Sc3Au2Zn2In2 in No. 8 by r²SCAN → density 8.476 g/cm³, mean distance to the nearest neighbour 2.705 Å, lattice constant a 10.17 Å, lattice constant b 4.539 Å, lattice constant c 8.600 Å, β of the conventional cell 118.6 °
SrMgH4 in No. 36, positive charge carriers (holes) by HSE06 + spin-orbit coupling → Seebeck coefficient at 300 K (doping 1e+18 per cm³) 468 μV/K, Seebeck coefficient at 300 K (doping 1e+19 per cm³) 274 μV/K, Seebeck coefficient at 300 K (doping 1e+20 per cm³) 109 μV/K, Seebeck coefficient at 300 K (doping 1e+21 per cm³) 55 μV/K
BaAgGa2 in No. 166 by r²SCAN → absorption of a small sphere in water (400 to 700 nm) 19 μm²/μm³, absorption of a small sphere in water (700 to 1350 nm) 8.6 μm²/μm³
La6P3OS2 in No. 12 by r2SCAN+rVV10 → reflectance (450 nm) 27 %, reflectance (550 nm) 23 %, reflectance (633 nm) 13 %, reflectance (650 nm) 11 %
hemimorphite (Zn4Si2O7(OH)2·H2O) by r²SCAN → density 3.48 g/cm³, energy above competing phases 14 meV/atom, cohesive energy 4.53 eV/atom [expt.: density = 3.45 g/cm³ (hemimorphite, mineral specific gravity)]
magnesium cobalt diphosphate in No. 5 by r2SCAN+U → Neel temperature 4.7 K, mean field temperature 6.8 K, Curie Weiss temperature -6.4 K, magnon bandwidth 1.2 meV, fastest magnon speed 0.82 km/s, slowest magnon speed 0.19 km/s
Pm-3m NdCd(110) on R3m BaTiO3(11-20) by r2SCAN+rVV10 with HSE06 band edges (remark: this method failed a lab check: a barrier's change between two metals on one substrate; 4f levels left out) → electron barrier 0.21 eV, hole barrier 3.45 eV
C3H5N5O3Zn in Cc by r2SCAN+rVV10 → electrons per atom (filled shells, Zn 3d) 10, band centre from the valence band top (filled shells, Zn 3d) -4.47 eV, electrons per atom (filled shells, C 2p) 1.7, band centre from the valence band top (filled shells, C 2p) -6.30 eV, electrons per atom (filled shells, O 2p) 4.7, band centre from the valence band top (filled shells, O 2p) -2.46 eV
Tm3Ni13B2 in No. 191 by r²SCAN → field gradient Vzz (B) -0.69 ×10²¹ V/m², field gradient's asymmetry (B) 0.00, quadrupole coupling size (B) 0.680 MHz, highest NQR line (B) 0.340 MHz
MgZnSe2 in Cm, Zn vacancy, site 2a at 0.75 0 0.25 by r2SCAN+rVV10 with HSE06 band edges → emission width at 300 K (electron capture at charge -1) 0.38 eV
ScPt2Ge in No. 63 by r²SCAN → states at the Fermi level 0.28 per eV per atom
CuGa3P2S2 in No. 6 by r²SCAN → density 4.24 g/cm³, energy above competing phases 35 meV/atom, cohesive energy 3.72 eV/atom
Mn4CoZnN2 in No. 187 by r²SCAN → electrons per atom (filled shells, N 2p) 4.4, band centre from the Fermi level (filled shells, N 2p) -5.72 eV
P21/m TaSe3(001) on F-43m InP(110) by r2SCAN+rVV10 → shortest distance across 2.33 Å, interface dipole 1.20 eV
RuAl2 in Fddd, Sb substituting for Ru, 1 in 8 by PBEsol → calculated gap between filled and empty levels 0.000 eV
AuGaAl in P42/mmc by r²SCAN → absorption of a small sphere in water (400 to 700 nm) 17 μm²/μm³, absorption of a small sphere in water (700 to 1350 nm) 4.4 μm²/μm³
NdCrOSe2 in No. 12 by r²SCAN → net moment without 4f moments 0.00 μB per formula unit
W2Co3Ni3 in No. 155, biaxially strained by +2.25% in the (0001) plane, cell otherwise fixed by r²SCAN → mean distance to the nearest neighbour 2.387 Å, shortest distance from Co to its first shell of neighbours 2.334 Å, longest distance from Co to its first shell of neighbours 2.579 Å
L11 PtPd in R-3m by PBEsol+DMFT → largest lasting moment of a d shell in the paramagnet 0.094 μB, largest instantaneous moment of a d shell 0.745 μB, mass enhancement of the quasiparticles 1.082
ScSiSe3 in No. 148 by r2SCAN+rVV10 → rms displacement along one axis at 0 K (Sc) 0.049 Å, rms displacement along one axis at 0 K (Si) 0.049 Å, rms displacement along one axis at 0 K (Se) 0.043 Å
Eu5Sn2As6 in Pbam by r2SCAN+rVV10 → mean Bader charge (Eu) 1.36 e, mean Bader charge (Sn) 0.51 e, mean Bader charge (As) -1.31 e
SrIrCoB2 in No. 119 by PBEsol → bulk modulus 105 GPa
La7ZnCl12 in No. 148 by r2SCAN+rVV10 → nearest neighbours (La–Cl) 2.88 Å, nearest neighbours (La–Zn) 2.99 Å
Sr2LaNi4Ga2 in C2/m by r²SCAN (remark: metallic, and in good metals electrons carry most of the heat) → bulk over shear modulus 2.35, longitudinal sound speed 3.64 km/s, transverse sound speed 1.90 km/s, mean sound speed 2.12 km/s, Debye temperature 231 K, minimum lattice thermal conductivity 0.55 W/(m K)
Cr3(P2O7)2 in No. 2 by r2SCAN+U → bulk over shear modulus 1.43, longitudinal sound speed 7.03 km/s, transverse sound speed 4.23 km/s, mean sound speed 4.68 km/s, Debye temperature 621 K, minimum lattice thermal conductivity 1.7 W/(m K)
NaNpO2(CO3) in No. 31 by r²SCAN → nearest neighbours (C–O) 1.27 Å, nearest neighbours (Np–O) 1.82 Å, nearest neighbours (Na–O) 2.35 Å
NaTlN in No. 12 by HSE06 → calculated band gap with spin-orbit coupling 0.00 eV
MgPb3Sn2S6 in No. 156, lattice fixed to that of MgPb3Sn2Se6 by PBEsol (remark: doubtful: the gap is so narrow that the bands may be inverted) → hole mass (harmonic mean over directions) 0.184 m_e
double perovskite strontium aluminum niobate, Co_Nb, substitution level 1/4 by HSE06 → calculated widest gap near the Fermi level 1.331 eV, calculated gap between filled and empty levels 1.279 eV, net spin moment of the cell 2 μB, largest spin moment on one atom 1.865 μB
ullmannite-type IrSbSe, I_Se, under the most favorable growth conditions for the defect by r2SCAN with HSE06 band edges (remark: further charges may be stable) → formation energy with Fermi level in mid gap 1.76 eV
PbCuF6 in P-1 by r²SCAN → magnetisation 0.11 T
Mg2La3Sn in No. 65 by HSE06 → density of states within about 0.2 eV of the Fermi level 0.718 states/eV per atom